We ran r2SCAN on interstitial C in HfZr5N3 [Cmmm] and found that its binding energy of one added C atom is 1.14 eV, its volume that one added C atom takes up is 0.8 Å³ and its change of the cell's net moment with one C atom added is 0.00 μB.